formula & symmetry & method & computed lowest direct energy gap with spin–orbit effects [eV] \\
\hline
Cd$_{2}$O$_{8}$Sn$_{3}$ & No. 12 & r2SCAN & 1.88 \\
I$_{3}$K$_{4}$O$_{2}$Rb$_{3}$ & No. 71 & r2SCAN+rVV10 & 1.29 \\
Br$_{2}$Cs$_{7}$H$_{2}$Sb & No. 44 & r2SCAN+rVV10 & 1.16 \\
O$_{6}$Rb$_{3}$Sr$_{2}$Ta & No. 12 & r2SCAN & 3.95 \\
Mg$_{2}$RaS$_{3}$ & No. 71 & r2SCAN & 3.16 \\
Ca2HfTiN4 & P2/m & r2SCAN & 0.45 \\
LiO$_{4}$PbV & No. 11 & r2SCAN+rVV10 & 3.50 \\
TlHgSbCl6 & P-31c & r2SCAN+rVV10 & 2.36 \\
OSnSrTe & No. 62 & r2SCAN+rVV10 & 1.38 \\